Computed values

Compound	Space group	Case	Method	Remark	Result
V₁₂CuGa₃	Pmmm	-	r2SCAN	-	largest spin magnetic moment in an atom-centered sphere 1.05 Bohr magnetons; average spin splitting in the highest 1 eV of occupied states 0.028 eV; mean spin-splitting energy over the first 1 eV of the unoccupied bands 0.033 eV; largest transport spin polarization 10 %
TmZnIn	P6₃/mmc	-	HSE06	-	theoretical electronic band gap 0.00 eV
TaPd₂	Immm	+3.6% equibiaxial strain in (001)	PET-OMat-S (machine-learned potential)	-	minimum optical phonon frequency ω_min at the Γ point (imaginary modes negative) 96.01 1/cm
calcite-type indium borate	R3̄c	positive charge carriers (holes)	HSE06 + SOC	-	peak thermoelectric power factor per relaxation time at 300 K 37 ×10¹⁰ W/(m K² s); peak thermoelectric power factor per relaxation time at 600 K 66 ×10¹⁰ W/(m K² s); peak thermoelectric power factor per relaxation time at 900 K 79 ×10¹⁰ W/(m K² s)
Ta₃CoRu₂	Cmmm	-	r2SCAN	-	electronic DOS at the Fermi energy 0.73 per eV per atom
trigonal GST124	-	-	r2SCAN+rVV10	-	Ge-projected mean phonon frequency 91 1/cm; Sb-projected mean phonon frequency 89 1/cm; Te-projected mean phonon frequency 91 1/cm
3C-silicon carbide	-	complex of a substitutional B impurity at the Si site and a substitutional O impurity at the C site	HSE06	-	total magnetic moment in charge state +1 0 Bohr magnetons
CoNiAs₄	P2/m	-	r2SCAN	-	bulk modulus B 133 GPa
Ca2NiC4	Ibam	-	r2SCAN	-	me* 0.45 m_0
Sr₃MgRe₂N₆	P3̄m1	-	r2SCAN shifted to the HSE06 gap	-	long-wavelength refractive index 2.36; ε_inf 5.57; real part of the complex refractive index at 589 nm 2.53; long-wavelength Δn 0.119; birefringence at a wavelength of 589 nm 0.124; direct absorption onset at α = 1 μm⁻¹ 2.29 eV
CuSnP	P-6m2	-	r2SCAN	-	phosphorus electric field gradient (Vzz) 3.30 ×10²¹ V/m²; EFG asymmetry parameter η at the P site 0.00
C₄H₄N₄O₂	Pccn	-	r2SCAN+rVV10	-	oxygen electric field gradient (Vzz) -21.4 ×10²¹ V/m²; EFG asymmetry parameter η at the O site 0.77; magnitude of CQ(O) 13.3 MHz; O NQR frequency ν_NQR (highest line) 3.64 MHz
Mg6GaSn5	P2/m	-	r2SCAN	-	shear modulus 11.0 GPa; modulus of elasticity 30.9 GPa; negative ratio of transverse to axial strain 0.40; density ρ 4.94 g/cm³; K 51.2 GPa; universal anisotropy 2.3
PbS	I4/mmm	-	r2SCAN + SOC	-	SOC-induced valence-band spin splitting 0.00 meV; spin-splitting parameter α of the valence band 0.00 eV Å; magnitude of the conduction-band spin splitting 0.00 meV; spin-splitting strength α in the conduction band 0.00 eV Å
Co₃NiB₄	Cm	-	PBEsol	-	ΔHf -0.43 eV per atom
Fe₆AlSi₅	Immm	(0 0 1) facet, slab thickness = 5.8 Å	MS-PBEl	doubtful	E_vac − EF 4.64 eV